r²SCAN gives Ge3SiO8 in Pmmm a unit cell volume of 107.0 Å³ and a number of formula units Z of 1. r2SCAN+rVV10 gives InGa3S5 in P1 a unit cell volume (Z = 2) of 419.4 Å³. PET-OMat-S (machine-learned potential) predicts that ZrPtGe in No. 187 has a unit cell volume (3 atoms) of 52.54 Å³ and a volume per atom of 17.51 Å³. HSE predicts that Sr3W2O9 in No. 15 has a unit cell volume (56 atoms) of 726.9 Å³. GGA-PBEsol predicts that GeSiCSn in No. 156 has a unit cell volume (Z = 1) of 73.38 Å³ and a volume per atom of 18.35 Å³. r2SCAN+U gives Mn3Cm2Sb3O14 in No. 12 a unit cell volume of 544.3 Å³ and a number of atoms in the cell of 44. r2SCAN+rVV10 predicts that Sr5PtBi3 in No. 193 has a unit cell volume of 619.4 Å³ and a number of formula units Z of 2. PBE+D3(BJ) gives HfZrTiSe6 in No. 149 a unit cell volume of 206.6 Å³ and a number of formula units Z of 1. HSE gives cristobalite-type GeO2 in No. 92 a unit cell volume of 187.3 Å³ and a number of atoms in the cell of 12. r2SCAN+D4 gives alpha-Cu(IO3)2 a unit cell volume of 256.9 Å³ and a number of atoms in the cell of 18. r2SCAN+D3(BJ) predicts that BiSbSe2Cl2 in Pm has a unit cell volume of 176.3 Å³ and a number of formula units Z of 1. r2SCAN+U gives Ba4Mn3O10 in No. 64 a unit cell volume (Z = 4) of 955.4 Å³. r²SCAN gives KTlGeCl6 in F-43m a unit cell volume (Z = 4) of 942.9 Å³ and a volume per atom of 26.19 Å³. rev-vdW-DF2 predicts that Ta2TeSe2S in No. 156 has a unit cell volume of 135.9 Å³ and a number of atoms in the cell of 6. r²SCAN gives CdAl2GeAs4 in P-42m a unit cell volume of 192.2 Å³, a number of formula units Z of 1 and a volume per atom of 24.02 Å³. GFN1-xTB (tight binding) gives InB5N6 in No. 38 (remark: doubtful: it relaxed to a cell whose proportions differ from the given one's by over 8%) a unit cell volume of 330.6 Å³ and a number of formula units Z of 2. r2SCAN+rVV10 gives HfO(NO3)2 in P-1 a unit cell volume of 261.8 Å³ and a number of formula units Z of 2. SevenNet-l3i5+D3(BJ) (machine-learned potential) gives ZnNa2SiSe4 in Fmm2 a unit cell volume of 825.6 Å³ and a number of atoms in the cell of 32. PET-OMat-S (machine-learned potential) predicts that Cs4Ca2Te3S in No. 8 has a unit cell volume of 966.7 Å³ and a number of formula units Z of 2. r²SCAN gives TiV in No. 129 a unit cell volume of 63.40 Å³, a number of formula units Z of 2 and a volume per atom of 15.85 Å³. r²SCAN gives Ag8OsV7F48 in No. 148 a unit cell volume (hexagonal axes, 192 atoms) of 2698 Å³ and a volume per atom of 14.05 Å³. SevenNet-0 (machine-learned potential) gives Zr4AgCu in No. 12 a unit cell volume of 246.9 Å³ and a number of atoms in the cell of 12. GGA-PBEsol predicts that As3GaN4 in No. 156 has a unit cell volume (8 atoms) of 110.3 Å³. r²SCAN predicts that Li3V5O8 in No. 166 has a unit cell volume (hexagonal axes, 48 atoms) of 428.2 Å³ and a volume per atom of 8.920 Å³.